Task: estimate the r2SCAN+rVV10 result for Sc5ZrN4 (space group P2/m).
Answer: total magnetic moment 0.00 μB per formula unit

Q: What does HSE give for CsPbF3 (space group Pnma)?
A: The total magnetic moment is 0.00 μB per formula unit.

Task: estimate the r2SCAN+rVV10 result for La6SbS4 (space group Cmcm).
Answer: total magnetic moment 0.00 μB per formula unit

Q: What does r2SCAN+U give for tetragonal TiMg30SrO32 (space group P4/mmm, tetragonal)?
A: The total magnetic moment is 2.00 μB per formula unit.

Task: estimate the GGA-PBE result for hexagonal NdCsO2 (space group P63/mmc, hexagonal) (remark: 4f moments left out).
Answer: total magnetic moment 0.00 μB per formula unit

Q: What does r²SCAN give for HfTi3Se (space group Pnma)?
A: The total magnetic moment is 0.00 μB per formula unit.

Q: What does r²SCAN give for orthorhombic PtVSi (space group Pnma, orthorhombic)?
A: The total magnetic moment is 0.00 μB per formula unit.

Q: What does BEEF-vdW give for hexagonal InPdU (space group P-62m, hexagonal) (remark: other calculations of this phase find no net moment)?
A: The total magnetic moment is 2.55 μB per formula unit.

Task: estimate the GGA-PBEsol result for rhombohedral Co3Ge2 (space group R-3m, rhombohedral) (remark: other calculations of this phase find no net moment).
Answer: total magnetic moment 0.90 μB per formula unit

Task: estimate the r2SCAN+U+rVV10 result for tetragonal Fe2CaSrO4 (space group P4/mmm, tetragonal).
Answer: total magnetic moment 0.00 μB per formula unit

Q: What does GGA-PBE give for cubic iron monosilicide (FeSi) (space group Fm-3m, cubic) (remark: not the ground state)?
A: The total magnetic moment is 1.15 μB per formula unit.

Task: estimate the GGA-PBEsol result for tetragonal SnInCo2Fe8 (space group I4/mmm, tetragonal) (remark: another spin order may be lower).
Answer: total magnetic moment 20.79 μB per formula unit

Task: estimate the LDA (VWN) result for orthorhombic AlCrO2Cl2 (space group Pmm2, orthorhombic) (remark: other calculations of this phase find no net moment).
Answer: total magnetic moment 3.0 μB per formula unit

Task: estimate the HSE result for tetragonal TaTiFeO6 (space group P42nm, tetragonal).
Answer: total magnetic moment 0.00 μB per formula unit

Task: estimate the r²SCAN result for trigonal Al2Cu9Li5Si4 (space group P3m1, trigonal).
Answer: total magnetic moment 0.00 μB per formula unit

Task: estimate the r2SCAN+U+rVV10 result for Fe2OCl4 (space group P21/m).
Answer: total magnetic moment 0.00 μB per formula unit

Task: estimate the r²SCAN result for trigonal Ta2BCl2 (space group P-3m1, trigonal).
Answer: total magnetic moment 0.00 μB per formula unit

Task: estimate the PBEsol+SOC result for cubic InCo2Ti (space group Fm-3m, cubic) (remark: other calculations of this phase find no net moment).
Answer: total magnetic moment 1.04 μB per formula unit

Q: What does r2SCAN+rVV10 give for orthorhombic Sr5Ge2Te2 (space group Cmce, orthorhombic)?
A: The total magnetic moment is 0.00 μB per formula unit.

Task: estimate the HSE result for orthorhombic CoSr2O3 (space group Immm, orthorhombic) (remark: other calculations of this phase find no net moment).
Answer: total magnetic moment 1.00 μB per formula unit

Q: What does r2SCAN+rVV10 give for monoclinic CaGe5P6Se18 (space group Pc, monoclinic)?
A: The total magnetic moment is 0.00 μB per formula unit.

Task: estimate the r²SCAN result for Hf7TeO16 (space group P21).
Answer: total magnetic moment 0.00 μB per formula unit

Task: estimate the r2SCAN+rVV10 result for monoclinic V2MgTe4 (space group C2/m, monoclinic) (remark: another spin order may be lower).
Answer: total magnetic moment 4.00 μB per formula unit

Q: What does HSE06+D3 give for orthorhombic Hf2N2IBr (space group Pmm2, orthorhombic)?
A: The total magnetic moment is 0.00 μB per formula unit.

Q: What does r²SCAN give for tetragonal YLi4Ge2 (space group P42/mnm, tetragonal)?
A: The total magnetic moment is 0.00 μB per formula unit.

Q: What does r²SCAN give for trigonal lanthanum oxyselenide (La2O2Se) (space group P-3m1, trigonal)?
A: The total magnetic moment is 0.00 μB per formula unit.

Q: What does r²SCAN give for tetragonal Ga3Pt4TiSr2 (space group P-4m2, tetragonal)?
A: The total magnetic moment is 0.00 μB per formula unit.

Task: estimate the r2SCAN+rVV10 result for IrSbTe4 (space group P1).
Answer: total magnetic moment 0.00 μB per formula unit

Q: What does r²SCAN give for orthorhombic SnTbGe (space group Cmcm, orthorhombic) (remark: 4f moments left out)?
A: The total magnetic moment is 0.00 μB per formula unit.

Task: estimate the r²SCAN result for orthorhombic TcCo2O4 (space group Imma, orthorhombic).
Answer: total magnetic moment 2.98 μB per formula unit

Q: What does DFT-LDA give for tetragonal Co2FeGe (space group P4/mmm, tetragonal)?
A: The total magnetic moment is 5.00 μB per formula unit.

Task: estimate the r2SCAN+D4 result for Ga2Sb2Se3 (space group R3m).
Answer: total magnetic moment 0.00 μB per formula unit